{"compound": "YScCu2O2S2", "space_group": "P4mm", "method": "DFT (PBEsol)", "remark": "doubtful: the cell is unstable against strain in DFT", "elastic constant C11 [GPa]": 213.1, "elastic constant C12 [GPa]": 64.90, "elastic constant C13 [GPa]": 67.58, "elastic constant C33 [GPa]": 135.7, "elastic constant C44 [GPa]": -21.59}
{"compound": "InNbO4", "space_group": "I41/a", "method": "MACE-MPA-0 (machine-learned potential)", "remark": "doubtful: the cell is unstable against strain in DFT", "elastic constant C11 [GPa]": 106.5, "elastic constant C12 [GPa]": 292.9, "elastic constant C13 [GPa]": 73.99, "elastic constant C33 [GPa]": 129.6, "elastic constant C44 [GPa]": -19.04}